- Sr2NiGa5Si in Amm2: DFT-r2SCAN unit cell volume 721.4 Å³, number of atoms in the cell 36
- RePt8 in I4/mmm: DFT-HSE06 unit cell volume (18 atoms) 270.7 Å³